Calculated properties

According to r2SCAN+U and HSE06, monoclinic SrLaMnSbO₆ in Pc has a stiffness matrix element C44 of 80.4 GPa, a stiffness matrix element C55 of 71.6 GPa, a stiffness matrix element C66 of 55.9 GPa, a stiffness matrix element C15 of 2.4 GPa, a stiffness matrix element C25 of -4.4 GPa and a stiffness matrix element C35 of 4.3 GPa. At the DFT-r2SCAN level, YbAuZn in Pnma shows a stiffness matrix element C11 of 99.1 GPa, a stiffness matrix element C12 of 56.1 GPa, a stiffness matrix element C13 of 48.7 GPa, a stiffness matrix element C22 of 120 GPa, a stiffness matrix element C23 of 90.0 GPa and a stiffness matrix element C33 of 108 GPa. At the DFT-r2SCAN level, orthorhombic Al₄Sb₂O₉ in Pbam shows a stiffness matrix element C11 of 195 GPa, a stiffness matrix element C12 of 88.0 GPa, a stiffness matrix element C13 of 66.9 GPa, a stiffness matrix element C22 of 197 GPa, a stiffness matrix element C23 of 78.2 GPa and a stiffness matrix element C33 of 272 GPa. According to r2SCAN+U, Mn2FeAlO6 in P1 has a stiffness matrix element C11 of 354 GPa, a stiffness matrix element C12 of 152 GPa, a stiffness matrix element C13 of 128 GPa, a stiffness matrix element C22 of 325 GPa, a stiffness matrix element C23 of 132 GPa and a stiffness matrix element C33 of 325 GPa. At the DFT-r2SCAN level, orthorhombic Y₃Cu₄Si₄ in Immm shows a stiffness matrix element C44 of 70.9 GPa, a stiffness matrix element C55 of 82.0 GPa and a stiffness matrix element C66 of 98.9 GPa. According to DFT-r2SCAN, monoclinic KEuCr₂O₈ in C2/m has a stiffness matrix element C44 of 15.3 GPa, a stiffness matrix element C55 of 9.3 GPa, a stiffness matrix element C66 of 7.1 GPa, a stiffness matrix element C15 of -5.8 GPa, a stiffness matrix element C25 of -5.7 GPa and a stiffness matrix element C35 of -2.2 GPa. According to DFT-r2SCAN, hexagonal NiSn in P6/mmm has a stiffness matrix element C11 of 191 GPa, a stiffness matrix element C12 of 107 GPa, a stiffness matrix element C13 of 76.4 GPa, a stiffness matrix element C33 of 223 GPa and a stiffness matrix element C44 of 52.4 GPa. At the DFT-r2SCAN level, orthorhombic Gd₂OSe₂ in Pnma shows a stiffness matrix element C44 of 26.5 GPa, a stiffness matrix element C55 of 28.8 GPa and a stiffness matrix element C66 of 21.2 GPa. According to DFT-r2SCAN, monoclinic Sc₆PN₂S₃ in C2/m has a stiffness matrix element C46 of -6.9 GPa. At the DFT-r2SCAN level, SnWO4 in Pnna shows a stiffness matrix element C11 of 148 GPa, a stiffness matrix element C12 of 39.3 GPa, a stiffness matrix element C13 of 45.4 GPa, a stiffness matrix element C22 of 180 GPa, a stiffness matrix element C23 of 59.4 GPa and a stiffness matrix element C33 of 129 GPa. According to DFT-r2SCAN, tetragonal praseodymium tetraboride in P4/mbm has a stiffness matrix element C11 of 424 GPa, a stiffness matrix element C12 of 64.1 GPa, a stiffness matrix element C13 of 49.6 GPa, a stiffness matrix element C33 of 427 GPa, a stiffness matrix element C44 of 142 GPa and a stiffness matrix element C66 of 152 GPa. According to r2SCAN+rVV10, tetragonal Ba₈As₅Te in I-4 has a stiffness matrix element C11 of 65.9 GPa, a stiffness matrix element C12 of 16.8 GPa, a stiffness matrix element C13 of 17.5 GPa, a stiffness matrix element C33 of 70.0 GPa, a stiffness matrix element C44 of 14.5 GPa and a stiffness matrix element C66 of 13.8 GPa. At the DFT-r2SCAN level, orthorhombic silver tetrachloropalladate in Cmce (remark: elastically unstable) shows a stiffness matrix element C11 of 47.9 GPa, a stiffness matrix element C12 of 28.5 GPa, a stiffness matrix element C13 of 29.3 GPa, a stiffness matrix element C22 of 33.0 GPa, a stiffness matrix element C23 of 29.2 GPa and a stiffness matrix element C33 of 33.2 GPa. At the DFT-r2SCAN level, orthorhombic TiTaB₃ in Cmcm shows a stiffness matrix element C11 of 493 GPa, a stiffness matrix element C12 of 145 GPa, a stiffness matrix element C13 of 139 GPa, a stiffness matrix element C22 of 620 GPa, a stiffness matrix element C23 of 104 GPa and a stiffness matrix element C33 of 631 GPa. At the DFT-r2SCAN level, Rh3Bi2Se2 in C2/m shows a stiffness matrix element C11 of 137 GPa, a stiffness matrix element C12 of 59.3 GPa, a stiffness matrix element C13 of 35.7 GPa, a stiffness matrix element C22 of 108 GPa, a stiffness matrix element C23 of 33.0 GPa and a stiffness matrix element C33 of 51.3 GPa. At the DFT-r2SCAN level, Sc2AgGa3 in P3m1 shows a stiffness matrix element C11 of 172 GPa, a stiffness matrix element C12 of 77.7 GPa, a stiffness matrix element C13 of 44.1 GPa, a stiffness matrix element C33 of 137 GPa, a stiffness matrix element C44 of 65.9 GPa and a stiffness matrix element C14 of -4.7 GPa.